Sn3Ge3S4Te2 (Cm) was studied in PET-OMat-S (machine-learned potential), where its volume of the unit cell equals 631.6 Å³ and its number of formula units Z equals 2.

Within r2SCAN, CoPtSi (P4/nmm) is found to have a volume of the unit cell (6 atoms) of 75.50 Å³.

SrAu4Al4 (I4/m) was studied in r2SCAN, where its unit-cell volume equals 372.2 Å³ and its number of atoms in the cell equals 18.

Within SevenNet-0 (machine-learned potential), Sc3Ru3Ge2Si (P-62m) is found to have a cell volume V of 144.5 Å³ and a number of formula units Z of 1.

Within PET-OMat-S (machine-learned potential), Ca2ZnN2 (I4/mmm) is found to have a unit-cell volume of 163.6 Å³, a number of atoms in the cell of 10 and a volume per atom of 16.36 Å³.

Within EAM (force field), Pt2Cu3 (I4/mmm) (remark: doubtful: it relaxed to a cell whose proportions differ from the given one's by over 8%) is found to have a unit cell volume of 124.5 Å³, a number of atoms in the cell of 10 and a volume per atom of 12.45 Å³.

Within r2SCAN, Mo3In (P4/mmm) is found to have a cell volume of 68.21 Å³ and a number of atoms in the cell of 4.

CrSiN2 (I-42d) was studied in r2SCAN+rVV10, where its unit cell volume equals 165.8 Å³, its number of atoms in the cell equals 16 and its volume per atom equals 10.36 Å³.